Calculated properties

According to r²SCAN, Ag8Al (space group I4/mmm) has a volume of the unit cell (18 atoms) of 306.5 Å³. According to r²SCAN, AgCu2Al4 (space group Cmmm) has a unit cell volume of 212.1 Å³ and a number of atoms in the cell of 14. At the r²SCAN level, Mg2PtSi (space group P63/mmc) shows a unit cell volume of 134.9 Å³ and a number of formula units Z of 2. At the HSE06 level, CsBr2 (space group I4/mmm) shows a cell volume V of 582.2 Å³ and a number of atoms in the cell of 12. At the r²SCAN level, AlTi4Ge2AsO16 (space group Pmma) shows a volume of the conventional unit cell of 471.8 Å³, a number of formula units Z of 2 and a volume per atom of 9.830 Å³. At the PBEsol level, δ-AuSn shows a unit-cell volume of 90.10 Å³ and a number of atoms in the cell of 4. At the rev-vdW-DF2 level, W3VTe8 (space group P-6m2) shows a unit-cell volume of 309.3 Å³ and a number of atoms in the cell of 12. According to PBEsol, TaNbAsP (space group Pc) has a cell volume V of 130.4 Å³ and a number of formula units Z of 2.